DFT results

MgNbFe<sub>4</sub> [#216]
functional: r2SCAN
principal component of the electric field gradient at the magnesium site: 0.00 ×10²¹ V/m²
principal component of the electric field gradient at the niobium site: 0.00 ×10²¹ V/m²
principal component of the electric field gradient at the iron site: -7.82 ×10²¹ V/m²
electric field gradient asymmetry η at the iron nucleus: 0.00

Nb<sub>6</sub>GeSb [#200]
functional: r2SCAN
principal component of the electric field gradient at the niobium site: 5.20 ×10²¹ V/m²
electric field gradient asymmetry η at the niobium nucleus: 0.28
abs(C<sub>Q</sub>) for Nb: 40.2 MHz
Nb NQR frequency ν<sub>NQR</sub> (highest line): 6.66 MHz
principal component of the electric field gradient at the germanium site: 0.00 ×10²¹ V/m²
principal component of the electric field gradient at the antimony site: 0.00 ×10²¹ V/m²